DFT results

We ran r²SCAN+rVV10 on Ba3SnN (Pnma) and found that its ωp,max is 3.60 eV and its ratio of the largest to the intermediate principal plasma frequency is 8.1.
When Mg3Pd2AuH3 (Pmmm) is calculated with GGA-PBE, the magnetization M is 0.00 Bohr magnetons per atom.
We ran r²SCAN+rVV10 on K4HgAs2 (R-3m) and found that its magnetization M is 0.00 Bohr magnetons per atom.
When HfMoSb4 (Cm) is calculated with r²SCAN, the V/N is 23.1 Å³ per atom.
We ran HSE06@PBE on the (11-20) surface of CdPbSSe (R3m) (8.2 Å film) and found that its surface electron affinity is 3.38 eV.
When CuSe2Cl (P21/c) is calculated with r²SCAN+rVV10, the magnetization M is 0.00 Bohr magnetons per atom.
We ran r²SCAN+rVV10 on LuOCl (R-3m) and found that its V/N is 18.3 Å³ per atom.
When La2AgCuSi2 (P-6m2) is calculated with RPBE (remark: doubtful: it includes the strain energy of another functional's geometry), the formation energy per atom is -0.49 eV per atom.
We ran r²SCAN on CsCl-type LaTl (Pm-3m) and found that its theoretical band gap Eg is 0.00 eV.
We ran r²SCAN on TiCu2Hg (Fm-3m) and found that its magnetization M is 0.00 Bohr magnetons per atom.
When KNa2CuO2 (I4mm) (at 12 GPa) is calculated with GGA-PBEsol (remark: doubtful), the conduction-band effective mass is 0.90 m_e.
When KIrS2 (R-3m) is calculated with r²SCAN+rVV10, the crystal density is 6.24 g/cm³, the E_compound − E_competing phases is -63 meV per atom and the cohesive energy per atom is 4.55 eV per atom.
We ran GGA-PBEsol on w-AlN (under 1.5 GPa) and found that its mh* (harmonic average over directions) is 0.654 m_e, its shear modulus (VRH average) is 119.4 GPa, its Young's modulus E in the Hill approximation is 300.7 GPa, its elastic stiffness c11 is 386.2 GPa and its elastic stiffness c12 is 143.5 GPa. In experiments on AlN (P63mc) at ambient pressure, the shear modulus is 126 GPa (ceramic, hot-pressed), the Young's modulus is 345 GPa (bulk value) and the C11 is 410 GPa. In experiments on AlN (wurtzite, P63mc) at ambient pressure, the C12 is 149 GPa (298 K).
We ran AM05 on ScSe (Fm-3m) (on the lattice of ScS) and found that its K0 is 159 GPa.
We ran r²SCAN on YNi3As2 (C2/m) and found that its V/N is 14.7 Å³ per atom.
We ran r²SCAN+rVV10 on SnS (P63mc) and found that its magnetization M is 0.00 Bohr magnetons per atom.